DFT results

- Hg5S3Se2 [Cm]: DFT (r2SCAN) volume of the conventional unit cell 550.4 Å³, number of formula units Z 2, volume per atom 27.52 Å³
- LiBaRhF6 [F-43m]: DFT (r2SCAN) unit cell volume (36 atoms) 508.3 Å³